[HSEsol] Cd3Au4Hf2 [P-3m1]: conventional cell volume (Z = 1) = 167.5 Å³
[SevenNet-l3i5 (machine-learned potential)] MoSiC2 [P63mc]: conventional cell volume (8 atoms) = 92.30 Å³